{"compound": "B1 InN", "system": "+3% strain applied along the [110] axis", "method": "r²SCAN", "calculated bandgap [eV]": 0.23, "experimental value": "unstrained InN (phase not stated): band gap = 0.7 eV (typical value)"}
{"compound": "NiMn3Fe2", "space_group": "C2/m", "system": "constrained to the Fe2Pd3Ni lattice", "method": "WC", "calculated bandgap [eV]": 0.00}